Crystal  Symmetry  Case  Functional  Remark  Result
K8Ni2Mo3O16  P-1  -  r2SCAN+U  the magnetic order is undecided  magnetic moment 0.00 μB per atom
tetragonal ordered Sn₀.₁₂₅Ge₀.₈₇₅  I4̄2m  Al incorporated on the Sn sublattice (Al_{Sn}), 1 in 4  PBE  -  calculated gap between filled and empty levels 0.000 eV